First-principles data

crystal & symmetry & case & functional & γ$_{surf}$ [J/m²] \\
\hline
half-Heusler ScPtSb & F-43m & (110) surface & r²SCAN+rVV10 & 1.57 \\
MgCu4In & F-43m & (100) surface, ending in half a plane of Mg over 2 Cu & r2SCAN & 1.31 \\